Computed values

1. ordered Ba0.5Sr0.5Sn (space group Cmcm): DFT (r2SCAN) stiffness matrix element C44 18.7 GPa, stiffness matrix element C55 30.0 GPa, stiffness matrix element C66 21.9 GPa
2. Co3Ni5 intermetallic (space group P2/m): DFT (r2SCAN) stiffness matrix element C44 153 GPa, stiffness matrix element C55 51.5 GPa, stiffness matrix element C66 154 GPa, stiffness matrix element C15 -0.3 GPa, stiffness matrix element C25 -25.0 GPa, stiffness matrix element C35 7.5 GPa